Computed values

rhombohedral Ge7S2Se2Te3 [R-3m]
functional: r2SCAN
remark: doubtful: the gap is so narrow that the bands may be inverted
directional harmonic mean hole mass ⟨1/mh*⟩⁻¹: 0.022 m₀

Sb2S3 [C2/m], F on S's site, site 4i at 0.43 0 0.15
functional: r2SCAN+rVV10 with HSE06 band edges
remark: further charges may be stable
no-phonon line energy for hole trapping by the defect in charge state -1: 1.31 eV
Franck–Condon shift for hole capture at charge -1: 0.73 eV
mean phonon energy ħω for hole capture at q = -1: 14 meV
lower bound on the Huang–Rhys factor S for hole capture in charge state -1: 50.8
classical nonradiative hole-trapping barrier (defect charge -1 before capture): 0.12 eV
free-to-bound emission peak (radiative hole capture, initial q = -1): 0.58 eV

tetragonal TaMoN (001) deposited on cubic BaTe (100)
functional: r2SCAN+rVV10
remark: this method failed a lab check: work of separation
work of separation W_sep: 0.694 J/m^2

triclinic KSbIF3 [P-1]
functional: r2SCAN
magnitude of the Sb quadrupole coupling constant: 374 MHz
highest ν_NQR(Sb): 110 MHz
iodine electric field gradient (Vzz): -13.5 ×10²¹ V/m²
EFG asymmetry parameter η at the I site: 0.57
magnitude of the I quadrupole coupling constant: 225 MHz
highest ν_NQR(I): 64.0 MHz

orthorhombic yttrium hafnium copper germanide Y2HfCu4Ge4 [Immm]
functional: r2SCAN
ωp: 3.39 eV
rms Fermi velocity ⟨v_F²⟩^(1/2): 5.27 ×10⁵ m/s
electrical resistivity times electron MFP: 25.3 ×10⁻¹⁶ Ω m²
ωp,min: 2.57 eV
ħω_p (max): 3.86 eV
resistivity–mean free path product along the best axis: 21.9 ×10⁻¹⁶ Ω m²

orthorhombic Ta-Nb-Ni compound TaNbNi [Fmmm]
functional: r2SCAN
density of states within about 0.2 eV of the Fermi energy: 0.982 states/eV per atom

orthorhombic W-Zn-Cd-Al compound W3Zn2CdAl6 [Fmmm]
functional: r2SCAN
ρ: 8.738 g/cm^3
average nearest-neighbour interatomic distance: 2.669 angstrom
cell length a: 5.415 angstrom
lattice constant b: 8.279 angstrom
unit-cell parameter c: 16.22 angstrom
mean bond length at the Zn site for 12-fold coordination: 2.770 angstrom

monoclinic Ta-Fe-Pd compound TaFe2Pd8 [C2/m]
functional: r2SCAN+SOC
BH_max limit: 59 kJ/m³
spin contribution to the magnetization: 0.55 T